Calculated properties

Tl2USnTe4 (space group No. 10)
functional: r²SCAN+rVV10
effective mass of electrons: 6.00 mₑ